Task: estimate the r²SCAN result for orthorhombic Cu$_6$Au$_5$In (Cmmm).
Answer: interband part of Im ε(ω) at a photon energy of 0.5 eV 72, interband part of Im ε(ω) at a photon energy of 0.75 eV 28, interband part of Im ε(ω) at a photon energy of 1 eV 11, interband part of Im ε(ω) at a photon energy of 1.25 eV 5.4, interband part of Im ε(ω) at a photon energy of 1.5 eV 3.2 and interband part of Im ε(ω) at a photon energy of 2 eV 4.1

Task: estimate the r²SCAN result for orthorhombic LaAuCd$_2$ (Cmcm).
Answer: interband part of Im ε(ω) at a photon energy of 3 eV 10 and interband part of Im ε(ω) at a photon energy of 5 eV 5.8

Task: estimate the r²SCAN result for tetragonal ZrMnIr$_2$ (P4/mmm).
Answer: interband part of Im ε(ω) at a photon energy of 3 eV 25 and interband part of Im ε(ω) at a photon energy of 5 eV 13

Q: What does r²SCAN give for Mg2AgGa3 (Fmmm)?
A: The interband part of Im ε(ω) at a photon energy of 0.5 eV is 71, the interband part of Im ε(ω) at a photon energy of 0.75 eV is 38, the interband part of Im ε(ω) at a photon energy of 1 eV is 26, the interband part of Im ε(ω) at a photon energy of 1.25 eV is 21, the interband part of Im ε(ω) at a photon energy of 1.5 eV is 24 and the interband part of Im ε(ω) at a photon energy of 2 eV is 35.

Q: What does r²SCAN give for hexagonal Zr$_5$Si$_3$Sb (P6$_3$/mcm)?
A: The interband part of Im ε(ω) at a photon energy of 0.5 eV is 42, the interband part of Im ε(ω) at a photon energy of 0.75 eV is 41, the interband part of Im ε(ω) at a photon energy of 1 eV is 35, the interband part of Im ε(ω) at a photon energy of 1.25 eV is 29, the interband part of Im ε(ω) at a photon energy of 1.5 eV is 26 and the interband part of Im ε(ω) at a photon energy of 2 eV is 21.

Q: What does r²SCAN give for hexagonal Ca$_7$Mg$_6$Si$_{14}$ (P6/mmm)?
A: The interband part of Im ε(ω) at a photon energy of 3 eV is 17 and the interband part of Im ε(ω) at a photon energy of 5 eV is 6.8.

Task: estimate the r²SCAN result for rhombohedral BaSrF$_2$ (R$\bar{3}$m).
Answer: interband part of Im ε(ω) at a photon energy of 0.5 eV 30, interband part of Im ε(ω) at a photon energy of 0.75 eV 13, interband part of Im ε(ω) at a photon energy of 1 eV 7.3, interband part of Im ε(ω) at a photon energy of 1.25 eV 6.9, interband part of Im ε(ω) at a photon energy of 1.5 eV 5.2 and interband part of Im ε(ω) at a photon energy of 2 eV 3.4

Q: What does r²SCAN give for hexagonal LaIr$_4$Ga$_6$ (P$\bar{6}$m2)?
A: The interband part of Im ε(ω) at a photon energy of 3 eV is 12 and the interband part of Im ε(ω) at a photon energy of 5 eV is 9.7.